With SCAN, we obtain for CaTiO3 (calcium titanate) (Amm2) a volume of the unit cell of 115.6 Å³, a number of formula units Z of 2 and a volume per atom of 11.56 Å³.

Calculations on Ga2ZrLuLa (I-4m2) with optB88-vdW yield a volume of the conventional unit cell (10 atoms) of 247.1 Å³.

With r2SCAN+rVV10, we obtain for NiIrBaSi2 (I-4m2) a unit cell volume (10 atoms) of 198.3 Å³.

With HSE03+SOC, we obtain for CuIrBa2 (R3m) a cell volume V (hexagonal axes, 12 atoms) of 427.6 Å³.

Calculations on HfZr3CN3 (P4/mmm) with PET-OMat-S (machine-learned potential) yield a conventional cell volume of 97.88 Å³ and a number of formula units Z of 1.

Calculations on NbCoSr3N4 (P2_1/c) with r²SCAN yield a volume of the conventional unit cell of 635.4 Å³ and a number of atoms in the cell of 36.

With GGA-PBE, we obtain for Nb4Ta2HfN7 (Cm) a conventional cell volume of 306.9 Å³ and a number of atoms in the cell of 28.

Calculations on ordered Cd0.5Zn0.5O (P3m1) with GGA-PBEsol yield a cell volume V (4 atoms) of 55.20 Å³ and a volume per atom of 13.80 Å³.